When MgSi (Pnma) is calculated with DFT-PBEsol, the volume is 18.7 Å³ per atom.
We ran DFT (LDA) on RbCa2Cl5 (Immm) and found that its volume is 25.0 Å³ per atom.